[r2SCAN+rVV10] P (C2/m): hole eff. mass (14° from bc-plane normal) = 1.0 m₀, hole effective mass along b = 2.1 m₀, m_h at 14° to [001] = 3.2 m₀; vs experiment: P (black, Cmce): hole mass = 0.26 m_e
[r2SCAN+U] UHgK2Cl6 (R3): m_h* (ab plane) = 7.2 m₀, c-axis hole mass m_h,c = 5.6 m₀
[r2SCAN] Mo3GaS6 (Imm2): c-axis hole mass m_h,c = 7.6 m₀, effective mass of holes in the a direction = 9.7 m₀, hole effective mass along b = 24 m₀
[r2SCAN] Cs2KFe(CN)6 (P21/c): hole effective mass along b = 40 m₀, hole eff. mass (14° from bc-plane normal) = 49 m₀